Calculated properties

Within HSEsol, Cs2MgBr4 [Pnma] is found to have a unit cell volume (Z = 4) of 1100 Å³.

NbVMo2B4 [Amm2, No. 38] was studied in r2SCAN, where its unit cell volume (Z = 2) equals 164.2 Å³ and its volume per atom equals 10.26 Å³.

Within SCAN, PtCuGaAl [F-43m] is found to have a unit cell volume (Z = 4) of 216.2 Å³.

Fe5Ni [Cmmm, No. 65] was studied in r2SCAN, where its unit cell volume (Z = 2) equals 139.1 Å³ and its volume per atom equals 11.59 Å³.

Within PBEsol, Ti4FeAl5 [P4/mmm, No. 123] is found to have a unit cell volume (Z = 1) of 149.3 Å³.

Within MACE-MPA-0+D3(BJ) (machine-learned potential), SrCaBi4O8 [Cm] is found to have a unit cell volume of 497.3 Å³, a number of formula units Z of 2 and a volume per atom of 17.76 Å³.

CSi7 [I-42m, No. 121] was studied in PBEsol, where its unit cell volume equals 273.1 Å³ and its number of formula units Z equals 2.

Within PBE, MgZrSb2 [R-3m, No. 166] is found to have a unit cell volume (hexagonal axes, 12 atoms) of 319.5 Å³.

Within r2SCAN, LiSrN [P4_2/mmc, No. 131] is found to have a unit cell volume (Z = 2) of 108.0 Å³.

Within PET-OMAD-S (machine-learned potential), RbKNaSb [P6_3mc, No. 186] is found to have a unit cell volume (8 atoms) of 307.1 Å³.

Within r2SCAN+rVV10, La3FeBr3 [P2_1/m, No. 11] is found to have a unit cell volume (14 atoms) of 441.4 Å³ and a volume per atom of 31.53 Å³.

Within r2SCAN, La4Fe2Zn2BC [I4/mmm, No. 139] (remark: doubtful) is found to have a unit cell volume of 450.0 Å³ and a number of formula units Z of 2.

CaVSi2O6 [C2/c] was studied in r2SCAN+U, where its unit cell volume (Z = 4) equals 452.4 Å³.

Within r2SCAN+rVV10, In6S7 [P2_1/m, No. 11] is found to have a unit cell volume (26 atoms) of 595.7 Å³.

L12 FePt3 was studied in PBEsol, where its unit cell volume equals 57.16 Å³ and its number of atoms in the cell equals 4.

TiHgS2 [R-3m] was studied in vdW-DF-cx (remark: doubtful: it relaxed to a cell whose proportions differ from the given one's by over 8%), where its unit cell volume (hexagonal axes) equals 235.4 Å³ and its number of atoms in the cell equals 12.

SrMgPF [C2/m, No. 12] was studied in r2SCAN, where its unit cell volume (Z = 8) equals 669.4 Å³.

Within r2SCAN, Mn2Rh4PtAlB2 [P4/mbm, No. 127] is found to have a unit cell volume (20 atoms) of 252.8 Å³.

Within r2SCAN+rVV10, ScTeCl [P4_2/mmc, No. 131] is found to have a unit cell volume (12 atoms) of 359.9 Å³.

Within r2SCAN+rVV10, Mn2NiBe [P4mm, No. 99] is found to have a unit cell volume of 89.20 Å³ and a number of formula units Z of 2.

RuPt2Ag [P4/mmm, No. 123] was studied in LAK, where its unit cell volume equals 64.94 Å³ and its number of atoms in the cell equals 4.

AuXeF5 [Cm, No. 8] was studied in r2SCAN+D4, where its unit cell volume equals 236.5 Å³, its number of formula units Z equals 2 and its volume per atom equals 16.89 Å³.

Within r2SCAN, Pd5PbSi [P4/mmm, No. 123] is found to have a unit cell volume (Z = 1) of 113.1 Å³ and a volume per atom of 16.16 Å³.

Within PBE, Fe7Co [Im-3m, No. 229] is found to have a unit cell volume (16 atoms) of 185.0 Å³.